First-principles data

Formula	Symmetry	Method	Inverse range of the screening [Å⁻¹]
Ca4Al2Si2O11	C2	a fit to the RPA's screening (on r2SCAN's bands)	1.47
AlHSe	P42/mmc	a fit to the RPA's screening (on r2SCAN's bands)	1.24